Computed values

Nb4VN6 in P-31m | r²SCAN | crystal density: 7.12 g/cm3 | energy above the convex hull of competing phases: 29 meV/atom | E_coh: 6.62 eV per atom | density of states at the Fermi energy: 0.28 per eV per atom
tetragonal nickel indium carbide NiInC in P4₂/mmc, #131 | r²SCAN | crystal density: 7.18 g/cm3 | energy above the convex hull of competing phases: 872 meV/atom | E_coh: 4.16 eV per atom | density of states at the Fermi energy: 0.64 per eV per atom
Mg2GeO4 in Fd-3m | r2SCAN+rVV10 | crystal density: 4.42 g/cm3 | energy above the convex hull of competing phases: -20 meV/atom | E_coh: 5.34 eV per atom [experimental value: density = 4.38 g/cm³ (spinel)]
trigonal intermetallic Zr₁₁NbSn₆ in P3̄1m, #162 | r²SCAN | crystal density: 7.64 g/cm3 | energy above the convex hull of competing phases: 69 meV/atom | E_coh: 5.42 eV per atom | density of states at the Fermi energy: 0.37 per eV per atom
monoclinic cesium lithium cadmium selenide CsLiCdSe₂ in Cm, #8 | HSE06 | crystal density: 4.647 g/cm3 | average nearest-neighbour interatomic distance: 2.837 angstrom | cell length a: 12.54 angstrom | lattice parameter b: 12.54 angstrom | cell parameter along the c axis: 8.094 angstrom | conventional unit-cell parameter β: 112.8 degrees
monoclinic vanadium telluride VTe₄ in C2/c, #15 | r2SCAN+D3(BJ) | crystal density: 5.946 g/cm3 | average nearest-neighbour interatomic distance: 2.707 angstrom | cell length a: 14.56 angstrom | lattice parameter b: 11.92 angstrom | cell parameter along the c axis: 7.580 angstrom | conventional unit-cell parameter β: 107.5 degrees
triclinic Na₂LiP₃O₉·4H₂O in P1̄, #2 | r2SCAN+rVV10 | crystal density: 2.17 g/cm3 | energy above the convex hull of competing phases: 27 meV/atom | E_coh: 4.44 eV per atom
tetragonal scandium titanium nitride Sc₂TiN₃ in I4/mmm, #139 | r²SCAN | crystal density: 4.65 g/cm3 | energy above the convex hull of competing phases: 22 meV/atom | density of states at the Fermi energy: 0.23 per eV per atom
orthorhombic intermetallic La₂NiSn₆ in Amm2, #38 | r²SCAN | crystal density: 7.25 g/cm3 | energy above the convex hull of competing phases: -1 meV/atom | E_coh: 4.14 eV per atom | density of states at the Fermi energy: 0.29 per eV per atom
monoclinic TbSCl in P2₁/c, #14 | r2SCAN+rVV10 | crystal density: 5.12 g/cm3 | energy above the convex hull of competing phases: 0 meV/atom
Ag2NiO2 in C2/m | r²SCAN | crystal density: 8.53 g/cm3 | energy above the convex hull of competing phases: 34 meV/atom | E_coh: 3.82 eV per atom | density of states at the Fermi energy: 0.32 per eV per atom
orthorhombic tantalum silicide TaSi in Cmcm, #63 | r²SCAN | crystal density: 11.48 g/cm3 | energy above the convex hull of competing phases: 139 meV/atom | E_coh: 6.75 eV per atom | density of states at the Fermi energy: 0.47 per eV per atom
tetragonal ZrNbTi₂V₂Ru₂ in P4̄m2, #115 | r²SCAN | crystal density: 7.587 g/cm3 | average nearest-neighbour interatomic distance: 2.729 angstrom | cell length a: 4.479 angstrom | cell parameter along the c axis: 6.369 angstrom | mean bond length between the Nb site and its 8 nearest neighbours: 2.722 angstrom
D023 Pd₃In | r²SCAN | crystal density: 11.26 g/cm3 | energy above the convex hull of competing phases: -23 meV/atom | E_coh: 4.17 eV per atom | density of states at the Fermi energy: 0.19 per eV per atom
amorphous Se-Si (27 at.% Si, balance Se) | r2SCAN+rVV10 (remark: a learned potential made the glass) | volumetric mass density: 3.40 g/cm3
amorphous indium hafnium zirconium oxide (In₀.₆₅Hf₀.₂₄Zr₀.₁₁O₁.₆₇₅) | r2SCAN+rVV10 (remark: a learned potential made the glass) | volumetric mass density: 7.33 g/cm3
rhombohedral ordered Hg₀.₅Cd₀.₂₅Zn₀.₂₅Te in R3m, #160 | r2SCAN+rVV10 | crystal density: 6.85 g/cm3 | energy above the convex hull of competing phases: 19 meV/atom | E_coh: 2.14 eV per atom
trigonal intermetallic CoCu in P3̄m1, #164 | r²SCAN | crystal density: 9.16 g/cm3 | energy above the convex hull of competing phases: 52 meV/atom | E_coh: 4.26 eV per atom | density of states at the Fermi energy: 0.59 per eV per atom
rhombohedral titanium vanadium carbide Ti₂V₂C₃ in R3̄m, #166 | r²SCAN | crystal density: 5.30 g/cm3 | energy above the convex hull of competing phases: 16 meV/atom | E_coh: 6.73 eV per atom | density of states at the Fermi energy: 0.27 per eV per atom
tetragonal intermetallic Ba₂Ag₄SnBi₃ in P4̄m2, #115 | r2SCAN+rVV10 | crystal density: 8.55 g/cm3
Bi2O2(TeO3) in Cmce | r2SCAN+rVV10 | crystal density: 8.06 g/cm3 | energy above the convex hull of competing phases: 14 meV/atom | E_coh: 4.04 eV per atom [experimental value: Bi2O2(TeO3) (smirnite, Aem2): density = 7.78 g/cm³ (specific gravity)]
triclinic Na₂USiO₆ in P1̄, #2 | r²SCAN | crystal density: 4.79 g/cm3 | E_coh: 5.80 eV per atom [experimental value: Na2USiO6 (I41/acd): density = 4.85 g/cm³ (single crystal)]
rhombohedral indium vanadium oxide In₃VO₆ in R3, #146 | r2SCAN+U | crystal density: 6.76 g/cm3 | energy above the convex hull of competing phases: 44 meV/atom
RbCsMgCl4 in I4mm | r²SCAN | crystal density: 3.008 g/cm3 | average nearest-neighbour interatomic distance: 2.768 angstrom | cell length a: 5.052 angstrom | cell parameter along the c axis: 16.64 angstrom | mean bond length between the Cs site and its 9 nearest neighbours: 3.533 angstrom